Calculated properties

| Crystal | Symmetry | Theory | Longitudinal piezoelectric e constant maximised over direction [C/m²] | Maximum longitudinal piezoelectric strain constant [pC/N] | max. piezo charge constant d (shear mode) [pC/N] | Absolute value of the hydrostatic piezoelectric charge coefficient [pC/N] | Maximum longitudinal piezoelectric voltage coefficient [mV m/N] | Maximum thickness-mode electromechanical coupling coefficient k_t² [%] |
|---|---|---|---|---|---|---|---|---|
| kesterite Cu$_2$GeS$_4$Zn | I$\bar{4}$ | DFT (r2SCAN) | 0.12 | 1.2 | 2.5 | 0.0 | 13.4 | 0.1 |
| tetragonal CuInSe$_4$Sn | I$\bar{4}$ | r2SCAN+rVV10 and r2SCAN | 0.25 | 5.4 | 13.2 | 0.0 | 49.8 | 0.9 |